We ran DFT-r2SCAN on hexagonal Ir5B4 (P63/mmc) and found that its isochoric heat capacity (50 K) is 46.8 J/(mol K), its isochoric heat capacity (100 K) is 101.7 J/(mol K), its isochoric heat capacity (200 K) is 158.4 J/(mol K), its isochoric heat capacity (298 K) is 186.3 J/(mol K), its isochoric heat capacity (600 K) is 213.3 J/(mol K) and its isochoric heat capacity (1000 K) is 220.5 J/(mol K). We ran DFT-r2SCAN on orthorhombic MgCuGa (Imma) and found that its energy above hull is 19 meV/atom, its cohesive energy is 3.02 eV/atom, its states at Fermi level is 0.25 per eV per atom, its unenhanced Sommerfeld coefficient is 1.80 mJ/(mol K²) and its density is 5.68 g/cm³. When cubic Ge3Sb4O12 (I-43d) is calculated with DFT-r2SCAN, the isochoric heat capacity (50 K) is 78 J/(mol K), the isochoric heat capacity (100 K) is 179 J/(mol K), the isochoric heat capacity (200 K) is 298 J/(mol K), the isochoric heat capacity (298 K) is 363 J/(mol K), the isochoric heat capacity (600 K) is 437 J/(mol K) and the isochoric heat capacity (1000 K) is 460 J/(mol K). We ran a learned potential, harmonic, on a structure that the potential relaxed and DFT didn't on HfTi3 (P6/mmm) and found that its ratio of the lowest phonon gap's upper edge to its lower (1 if there is no gap) by a learned potential is 1, its zero-point energy by a learned potential is 32.4 meV per atom and its vibrational entropy at 298 K by a learned potential is 128.4 J/(mol K). We ran DFT-PBEsol on pyrite-type tin dioxide (SnO2) and found that its lowest optical phonon at the zone centre (negative if imaginary) is 93.42 cm⁻¹, its mean linear thermal expansion coefficient at 300 K is 5.155 10⁻⁶/K, its mean Grüneisen parameter at 300 K is 1.165, its heat capacity at constant pressure at 300 K is 56.94 J/(mol K) and its entropy at 298.15 K is 55.83 J/(mol K). When SnO2 (P42/mnm) is measured, the Grüneisen parameter is 0.88. When SnO2 (cassiterite, P42/mnm) is measured, the heat capacity is 52.59 J/(mol K) (298 K). When SnO2 (phase not stated) is measured, the linear thermal expansion coefficient is 4 10⁻⁶/K (approximate, below 300 C). When SnO2 (tetragonal, P42/mnm) is measured, the standard entropy is 49.04 J/(mol K) (298 K). When LiSiON (Pca21) is calculated with DFT-r2SCAN, the isochoric heat capacity (50 K) is 2.4 J/(mol K), the isochoric heat capacity (100 K) is 14.4 J/(mol K), the isochoric heat capacity (200 K) is 42.0 J/(mol K), the isochoric heat capacity (298 K) is 60.8 J/(mol K), the isochoric heat capacity (600 K) is 85.6 J/(mol K) and the isochoric heat capacity (1000 K) is 94.0 J/(mol K). We ran DFT-r2SCAN on Sc5Ag4Al (P4/mmm) and found that its energy above hull is 0.0 meV/atom, its cohesive energy is 3.83 eV/atom, its states at Fermi level is 0.65 per eV per atom, its unenhanced Sommerfeld coefficient is 15.3 mJ/(mol K²) and its density is 5.72 g/cm³. When IrRuZnGa (F-43m) (-2% biaxial strain in the (110) plane) is calculated with PBEsol+DMFT, the electronic heat capacity coefficient γ is 10.536 mJ/(mol K²). We ran DFT-r2SCAN on PuNi3-type YIr3 and found that its energy above hull is 12 meV/atom, its cohesive energy is 7.02 eV/atom, its states at Fermi level is 0.91 per eV per atom, its unenhanced Sommerfeld coefficient is 8.56 mJ/(mol K²), its density is 15.75 g/cm³ and its formation energy with spin-orbit coupling is -0.653 eV/atom. When hexagonal MnZn2Al6 (P-62c) is calculated with PBEsol+DMFT, the electronic heat capacity coefficient γ is 13.554 mJ/(mol K²). When cubic In7Sn (Fm-3m) is calculated with DFT-r2SCAN, the cohesive energy is 2.48 eV/atom, the states at Fermi level is 0.46 per eV per atom, the unenhanced Sommerfeld coefficient is 8.64 mJ/(mol K²), the density is 7.28 g/cm³ and the formation energy with spin-orbit coupling is 0.030 eV/atom. When orthorhombic Ca2LaZn4 (Immm) is calculated with DFT-r2SCAN, the energy above hull is 18 meV/atom, the cohesive energy is 2.30 eV/atom, the states at Fermi level is 0.74 per eV per atom, the unenhanced Sommerfeld coefficient is 12.11 mJ/(mol K²) and the density is 4.59 g/cm³. We ran DFT-r2SCAN on monoclinic La3Pt2Al4 (C2/m) and found that its energy above hull is 60 meV/atom, its cohesive energy is 5.04 eV/atom, its states at Fermi level is 0.75 per eV per atom, its unenhanced Sommerfeld coefficient is 16.02 mJ/(mol K²), its density is 7.12 g/cm³ and its formation energy with spin-orbit coupling is -0.868 eV/atom. We ran DFT-r2SCAN on tetragonal LaPd2Sn2 (I4/mmm) and found that its energy above hull is 38 meV/atom, its cohesive energy is 4.55 eV/atom, its states at Fermi level is 0.51 per eV per atom, its unenhanced Sommerfeld coefficient is 6.00 mJ/(mol K²), its density is 8.46 g/cm³ and its formation energy with spin-orbit coupling is -0.820 eV/atom. When 1T-titanium ditelluride (TiTe2) (biaxially strained by -2% in the (11-20) plane) is calculated with PBEsol+DMFT, the electronic heat capacity coefficient γ is 3.753 mJ/(mol K²). We ran DFT-PBEsol on Cr3Si-type Mo3Al and found that its mean linear thermal expansion coefficient at 300 K is 5.823 10⁻⁶/K, its mean Grüneisen parameter at 300 K is 1.661, its heat capacity at constant pressure at 300 K is 91.16 J/(mol K) and its entropy at 298.15 K is 100.28 J/(mol K). Experimentally, it has a linear thermal expansion coefficient of 7.7 10⁻⁶/K. We ran DFT-r2SCAN on tetragonal FeCo2Pt (I-4m2) and found that its energy above hull is 71 meV/atom, its cohesive energy is 5.09 eV/atom, its states at Fermi level is 0.70 per eV per atom, its unenhanced Sommerfeld coefficient is 6.56 mJ/(mol K²), its density is 12.35 g/cm³ and its formation energy with spin-orbit coupling is -0.134 eV/atom. When trigonal YZr3C2S2 (P3m1) is calculated with DFT-r2SCAN, the energy above hull is 82 meV/atom, the cohesive energy is 6.81 eV/atom, the states at Fermi level is 0.37 per eV per atom, the unenhanced Sommerfeld coefficient is 6.96 mJ/(mol K²) and the density is 5.74 g/cm³. We ran PBEsol+DMFT on L12 Pd3Sn (Pm-3m) and found that its electronic heat capacity coefficient γ is 1.556 mJ/(mol K²). When SrYNi2In4 (Amm2) is calculated with DFT-r2SCAN, the energy above hull is 72 meV/atom, the cohesive energy is 3.55 eV/atom, the states at Fermi level is 0.51 per eV per atom, the unenhanced Sommerfeld coefficient is 9.60 mJ/(mol K²) and the density is 7.16 g/cm³. When cubic Ta6Cu8Be15 (Fm-3m) is calculated with r²SCAN, quasi-harmonic to first order, at constant pressure, with the electrons' part, if any, the heat capacity at constant pressure at 300 K by r2SCAN is 580 J/(mol K). When hexagonal Ti4SnC2Sb (P-6m2) is calculated with DFT-r2SCAN, the energy above hull is 32 meV/atom, the cohesive energy is 5.75 eV/atom, the states at Fermi level is 0.52 per eV per atom, the unenhanced Sommerfeld coefficient is 9.76 mJ/(mol K²), the density is 6.35 g/cm³ and the formation energy with spin-orbit coupling is -0.779 eV/atom. When CaNi2Cu (R-3m) is calculated with DFT-r2SCAN, the energy above hull is 2 meV/atom, the cohesive energy is 3.94 eV/atom, the states at Fermi level is 0.62 per eV per atom, the unenhanced Sommerfeld coefficient is 5.84 mJ/(mol K²) and the density is 6.31 g/cm³. We ran PBEsol+DMFT on monoclinic Ir8Rh2Co(001) (C2/m) (thickness t = 5.8 Å) and found that its electronic heat capacity coefficient γ is 69.23 mJ/(mol K²). We ran DFT-r2SCAN on rhombohedral BaPt3 (R-3m) and found that its energy above hull is 0.0 meV/atom, its cohesive energy is 5.48 eV/atom, its states at Fermi level is 0.53 per eV per atom, its unenhanced Sommerfeld coefficient is 4.96 mJ/(mol K²), its density is 12.18 g/cm³ and its formation energy with spin-orbit coupling is -0.685 eV/atom. When orthorhombic nickel monoboride (NiB) (Cmcm) is calculated with PBEsol+DMFT, the electronic heat capacity coefficient γ is 1.440 mJ/(mol K²). When tetragonal La2TiZnAs2O2 (P-4m2) is calculated with PBEsol+DMFT, the electronic heat capacity coefficient γ is 13.216 mJ/(mol K²). When tetragonal ScMg4Pt15 (P4/mmm) is calculated with DFT-r2SCAN, the energy above hull is 2 meV/atom, the cohesive energy is 5.53 eV/atom, the states at Fermi level is 0.87 per eV per atom, the unenhanced Sommerfeld coefficient is 41.0 mJ/(mol K²), the density is 16.69 g/cm³ and the formation energy with spin-orbit coupling is -0.694 eV/atom. We ran r²SCAN, harmonic, at constant volume on orthorhombic Cu2ZnSiTe2S2 (Fmm2) and found that its harmonic heat capacity at 298 K by r2SCAN is 184.0 J/(mol K). When hexagonal SrPt2Cu3 (P6/mmm) is calculated with DFT-r2SCAN, the energy above hull is 93 meV/atom, the cohesive energy is 4.52 eV/atom, the states at Fermi level is 0.32 per eV per atom, the unenhanced Sommerfeld coefficient is 4.50 mJ/(mol K²), the density is 10.93 g/cm³ and the formation energy with spin-orbit coupling is -0.357 eV/atom. When orthorhombic Ba2Pt3In5 (Ibam) is calculated with DFT-r2SCAN, the energy above hull is 44 meV/atom, the cohesive energy is 4.04 eV/atom, the states at Fermi level is 0.52 per eV per atom, the unenhanced Sommerfeld coefficient is 12.2 mJ/(mol K²), the density is 9.19 g/cm³ and the formation energy with spin-orbit coupling is -0.704 eV/atom. We ran DFT-r2SCAN on tetragonal potassium zinc pyrophosphate (K2ZnP2O7) (P42/mnm) and found that its isochoric heat capacity (50 K) is 48 J/(mol K), its isochoric heat capacity (100 K) is 106 J/(mol K), its isochoric heat capacity (200 K) is 170 J/(mol K), its isochoric heat capacity (298 K) is 209 J/(mol K), its isochoric heat capacity (600 K) is 263 J/(mol K) and its isochoric heat capacity (1000 K) is 284 J/(mol K).